optB88-vdW gives tungsten triselenide (WSe3) in P4/ncc, #130 a unit cell volume (Z = 4) of 475.6 Å³.

r2SCAN+rVV10 predicts that B3N3I2 in C2, #5 has a unit cell volume of 289.9 Å³, a number of formula units Z of 2 and a volume per atom of 18.12 Å³.

HSEsol gives CsTlSn2Te6 in P1, #1 a unit cell volume (10 atoms) of 390.5 Å³ and a volume per atom of 39.05 Å³.

r2SCAN gives Na2Pt2Ge in Immm, #71 a unit cell volume (10 atoms) of 202.1 Å³ and a volume per atom of 20.21 Å³.